Computed values

Compound; Space group; Method; Remark; Result
Sc4PSb3; Cmmm; GGA-PBEsol; -; volume of the conventional unit cell (16 atoms) 364.3 Å³
Ni5Si; Cm; r²SCAN; -; "unit cell volume 126.0 Å³; number of formula units Z 2"
GaCuSTe; P-3m1; LDA; -; unit cell volume (8 atoms) 172.4 Å³
VTa3Ba4O12; Im-3m; r2SCAN+U; -; "unit-cell volume (Z = 2) 547.2 Å³; volume per atom 13.68 Å³"
InAuCu2; F-43m; GGA-PBEsol; -; "conventional cell volume 244.8 Å³; number of atoms in the cell 16; volume per atom 15.30 Å³"
Be2ZnTe3; Cc; r2SCAN+rVV10; -; "cell volume 1159 Å³; number of atoms in the cell 48"
TiSiO4; F-43m; PET-OMAD-S (machine-learned potential); -; unit-cell volume (24 atoms) 493.3 Å³
Ca2Au2AsP; P3m1; PET-MAD-S 1.6 (machine-learned potential); -; "unit cell volume 130.0 Å³; number of atoms in the cell 6; volume per atom 21.66 Å³"
Ga2In2P3As; Pm; GGA-PBEsol; -; "unit cell volume 186.1 Å³; number of formula units Z 1"
Rb2KMoF6; Fm-3m; r2SCAN+U; -; "unit-cell volume 749.2 Å³; number of atoms in the cell 40"
HfSnO3; R3m; GGA-PBEsol; -; "cell volume (hexagonal axes) 211.0 Å³; number of atoms in the cell 15"
Mo8CdEu4Cs3O32; P1; r²SCAN; -; unit cell volume (48 atoms) 781.9 Å³
Cu4P; I-42m; r²SCAN; -; volume of the conventional unit cell (10 atoms) 128.4 Å³
ThCr2Si2-type Fe2NpGe2; -; GGA-PBEsol; doubtful; "cell volume (Z = 2) 152.8 Å³; volume per atom 15.28 Å³"
HfAsTe; Immm; r2SCAN+rVV10; -; "volume of the conventional unit cell (12 atoms) 276.6 Å³; volume per atom 23.05 Å³"
GaInS2; I222; MACE-MPA-0 (machine-learned potential); -; "cell volume V 388.5 Å³; number of formula units Z 4"
Be4SiO3N2; I-4m2; r²SCAN; -; "conventional cell volume (20 atoms) 149.0 Å³; volume per atom 7.450 Å³"
CuTaGe24Si32P6; P1; r²SCAN; -; "volume of the unit cell 1340 Å³; number of atoms in the cell 64"
SnAlMg14; Amm2; r²SCAN; -; "volume of the unit cell 708.8 Å³; number of formula units Z 2; volume per atom 22.15 Å³"
ReN2H; P3m1; r2SCAN+rVV10; -; "cell volume V 35.44 Å³; number of atoms in the cell 4"
Cu2InAlTe2Se2; P1; LDA; -; "volume of the conventional unit cell 198.9 Å³; number of formula units Z 1"
InZr4Hf; P2/m; GGA-PBEsol; -; unit cell volume (Z = 1) 130.4 Å³
HfGeF8; C2/c; r2SCAN+rVV10; -; "cell volume V 477.2 Å³; number of atoms in the cell 40"
BaCuBi; P63/mmc; r2SCAN+rVV10; -; unit cell volume (Z = 2) 181.5 Å³
RuFrCl4F2; P-1; GGA-PBEsol; "not the ground state; doubtful"; unit cell volume (Z = 1) 205.6 Å³
Ca4Ga2As2S3; P63/mmc; r²SCAN; -; "cell volume V 505.8 Å³; number of formula units Z 2; volume per atom 22.99 Å³"
VTaC; P3m1; GGA-PBEsol; -; "unit cell volume 36.51 Å³; number of formula units Z 1"
Ba3GeSi2O9; C2/c; r2SCAN+rVV10; -; volume of the conventional unit cell (60 atoms) 1034 Å³
Ga2AlPAs2; C2/m; SevenNet-l3i5 (machine-learned potential); -; "conventional cell volume 221.2 Å³; number of atoms in the cell 12; volume per atom 18.44 Å³"
Ni2ReSn; Fm-3m; GGA-PBEsol; -; "unit-cell volume (Z = 4) 217.9 Å³; volume per atom 13.62 Å³"
Pb2Y5O12; C2/m; r²SCAN; -; "unit-cell volume 539.9 Å³; number of formula units Z 2"
Zn4Cd6Sr; P-6m2; optB86b-vdW; -; "volume of the unit cell 230.8 Å³; number of formula units Z 1; volume per atom 20.98 Å³"